Computed values

* MnSeO₃ (P2₁/c): r²SCAN+U pressure coefficient of the band gap dE_g/dP -26.0 meV/GPa, calculated band gap volume deformation potential 0.79 eV, calculated logarithmic volume derivative of the minimum direct bandgap 1.94 eV, d ln μ/d ln V of the magnetic moment μ 0.03, incompressibility K 30.4 GPa